Simulation summary

ν-SmBO$_3$, oxygen self-interstitial, in the growth that favours it most; r²SCAN with HSE06 band edges (remark: further charges may be stable); formation energy with the Fermi level at midgap 0.11 eV
PtRbP (No. 187); r²SCAN+rVV10; width of the photon-energy range with hyperbolic dispersion 1.12 eV; avg. Im ε$_{inter}$ for λ from 800 to 2500 nm 2.0